DFT results

HfZr2Ga2 (space group P4/mbm), substitutional Sn impurity at the Ga site, sublattice concentration 1/12; r2SCAN; a: 7.306 angstrom; lattice constant c: 3.729 angstrom; ⟨d⟩ from the doped site to its 9 NNs: 2.907 angstrom; per-atom volume change ΔV/V0: 1.236 %
Zn2SnTe3 (space group P-3m1); LDA; cell volume per atom: 24 Å^3/atom
LaPt2/Ge(100) contact; r2SCAN; interface energy: 0.19 J/m2
Hf6NiAs2 (space group P-62m); PBEsol; cell volume per atom: 18 Å^3/atom
Rb3Ce2ScS6 (space group C2/m); r2SCAN+rVV10 shifted to the HSE06 gap; photon energy at which the direct absorption coefficient reaches 1 μm⁻¹: 2.88 eV; calculated blueshift of the absorption onset from the bandgap: 0.07 eV; photon energy at which the direct absorption coefficient reaches 10 μm⁻¹: 5.30 eV; α_dir(589 nm): 0.00 per μm; maximum theoretical PV efficiency for a 0.5-micrometer-thick absorber (direct absorption only): 5.0 %
Yb3Ni13B2 (space group P6/mmm); r2SCAN; DOS(EF): 1.25 per eV per atom
K2HgPo (space group Fm-3m); r2SCAN+rVV10; mean Bader effective charge QB of K: 0.76 e; mean Bader effective charge QB of Hg: -0.26 e; mean Bader effective charge QB of Po: -1.26 e
Cu2CdTiSe4 (space group Pmn21); HSEsol; formation energy: -0.7 eV/atom
Bi3GeS6 (space group Cmc21); r2SCAN+rVV10; cell volume per atom: 25 Å^3/atom
Nb2CrB2 (space group P4/mbm), (100) face, terminated by a half-occupied layer of Cr over B; r2SCAN; surface energy per unit area: 3.3 J/m2
Ca2Mg5Ag4 (space group Fmmm); r2SCAN; absorption cross section per unit volume of a small sphere in water from 400 to 700 nm: 26 μm²/μm³; absorption cross section per unit volume of a small sphere in water from 700 to 1350 nm: 3.3 μm²/μm³
Eu4OBr6 (space group P63mc), vacancy-mediated Eu self-diffusion, ion charge: 2, path: the easiest that leads in all three directions; r2SCAN+rVV10 on a learned potential's paths; 3D migration barrier: 1.86 eV
TmMn2O6 (space group P-31m); r2SCAN; incompressibility: 183 GPa
BiB2O4F (space group P32), B vacancy, Wyckoff site 3a, (x, y, z) = (0.02, 0.4, 0.45), atomic chemical potentials minimizing the defect formation energy; r2SCAN with HSE06 band edges (remark: further charges may be stable); defect formation energy at the valence band maximum (q = +3): 1.57 eV; defect formation energy at the valence band maximum (q = +2): 1.60 eV; defect formation energy at the valence band maximum (q = +1): 2.85 eV; defect formation energy at the valence band maximum (q = 0): 4.89 eV; defect formation energy at the valence band maximum (q = -1): 6.77 eV; defect formation energy at the valence band maximum (q = -2): 8.85 eV
ZrPd9Sn2 (space group P4/mmm); r2SCAN; real part ε1 of the complex permittivity for 633 nm light: 0.81; imaginary dielectric function ε2(633 nm): 31
MgCu4ZnGa2 (space group P4/mmm); r2SCAN; real part ε1 of the complex permittivity for 633 nm light: 1.7; imaginary dielectric function ε2(633 nm): 26
MgHf2Au2 (space group P4/mbm); r2SCAN; electric field gradient Vzz at Mg: 0.87 ×10²¹ V/m²; Mg quadrupolar asymmetry parameter ηQ: 0.00; modulus of the magnesium nuclear quadrupole coupling e²Qq/h: 4.16 MHz; frequency of the uppermost Mg NQR line: 1.25 MHz
Ni5CuGe3 (space group P63/mcm); r2SCAN; modulus of the germanium nuclear quadrupole coupling e²Qq/h: 37.3 MHz; frequency of the uppermost Ge NQR line: 6.20 MHz
Ge3Se4 (space group R-3m); r2SCAN+rVV10; exfoliation energy normalised by in-plane area: 21.8 meV/Å²; exfoliation energy without dispersion correction: 5.82 meV/Å²
Mg8AgZn2 (space group C2/m); r2SCAN; DOS(EF): 0.30 per eV per atom
Ba3BiN (space group P63/mmc); HSE06; calculated smallest direct band-gap energy Eg,dir: 1.41 eV; bandgap calculated with spin–orbit coupling (SOC): 0.99 eV; calculated min. direct gap (incl. SOC): 0.99 eV
RbLaHgTe3 (space group Cmcm); r2SCAN+rVV10; formation energy: -1.2 eV/atom
Sr2NF (space group I41/amd); HSE06; calculated Eg: 2.0 eV
AgIn2Po3I (space group Cm); r2SCAN+rVV10 shifted to the HSE06 gap; refractive index extrapolated to infinite wavelength: 3.12; optical dielectric constant: 9.76; optical constant n at 589 nm: 3.55; Δn (long-wavelength limit): 0.084; birefringence at 589 nm: 0.359; photon energy at which the direct absorption coefficient reaches 1 μm⁻¹: 0.79 eV
In3GaAl2N6 (space group P3m1), +2.4% equibiaxial strain in (0001); HSE06; lattice strain Δd/d0 of the (0001) planes: -1.458 %
Sc8Zr2ZnHg (space group I4/mmm); r2SCAN (remark: without LO-TO splitting); highest-frequency Γ mode without LO–TO splitting: 222 1/cm
orthorhombic ZnGeN2 (space group Pna21); r2SCAN; highest infrared-active longitudinal optical mode frequency: 822 1/cm
Sr2MgBiSb (space group Cmc21); r2SCAN (remark: signs depend on the cell's orientation); second-order NLO tensor element d33: -25.7 pm/V; second-order NLO tensor element d32: -22.5 pm/V; second-order NLO tensor element d31: 7.94 pm/V
CrVS4 (space group P-6m2); r2SCAN+rVV10; 11 component of the elastic stiffness tensor in Voigt notation: 170 GPa; 12 component of the elastic stiffness tensor in Voigt notation: 41.5 GPa; 13 component of the elastic stiffness tensor in Voigt notation: 9.0 GPa; 33 component of the elastic stiffness tensor in Voigt notation: 44.6 GPa; 44 component of the elastic stiffness tensor in Voigt notation: 11.1 GPa
Gd2ZrN3 (space group P-3m1); r2SCAN; formation energy: -1.9 eV/atom
Co2Cu5Al (space group R-3m); PBEsol (remark: without LO-TO splitting); highest-frequency Γ mode without LO–TO splitting: 315 1/cm
Hf3ZrO8 (space group P2/m); LDA; directionally averaged hole effective mass (harmonic mean): 1.892 mₑ